Calculated properties

According to DFT-r2SCAN, CaPd6As4 (No. 187) has a DOS at EF of 0.53 per eV per atom. At the r²SCAN+U+rVV10 level, Pb3MnBr6Cl2 (No. 12) shows a magnitude of CQ(Cl) of 13.7 MHz and a position of the highest-frequency peak in the chlorine NQR spectrum of 7.68 MHz. At the DFT-r2SCAN level, La2NpN4 (No. 55) shows an E above hull of 0.0 meV per atom, a cohesive energy (E_coh) of 6.07 eV atom⁻¹, a density of 8.45 g/cm3 and a formation enthalpy with spin-orbit coupling of -1.623 eV atom⁻¹. At the r²SCAN+rVV10 level, C12H9BrN4O (P-1) shows an average Bader volume per C atom of 9.5 Å3, an average Bader volume per H atom of 5.8 Å3, an average Bader volume per O atom of 16.8 Å3, an average Bader volume per N atom of 14.6 Å3 and an average Bader volume per Br atom of 34.7 Å3. According to DFT-HSE06, Mg3Sc3Cu2 (No. 189) has a min. optical phonon freq. at Γ (imag. as negative) of 47.48 cm^-1. According to DFT-r2SCAN, Sr3Zn2Sn2 (No. 71) has an incompressibility of 38 GPa. According to DFT-r2SCAN, Co2CrAl (Fm-3m) has a maximum magnetic moment on an individual atom of 1.53 μB, a net magnetization of 0.77 T, a magnitude of the spin polarization at the Fermi level of 97 % and an energetic preference for ferromagnetism over the lowest-lying alternative ordering of 33 meV per magnetic atom. In the lab, it shows a saturation moment per atom of 0.325 μB (low temperature compared to Tc, SQUID magnetometry). At the DFT-r2SCAN level, Nb5MoCo4 (P4/mmm) (-1% biaxial strain in the (001) plane) shows a density of states within about 0.2 eV of the Fermi energy of 1.106 states/eV per atom, an E_strain of 3.969 meV per atom and an average in-plane stress (tensile positive) of -3.858 GPa.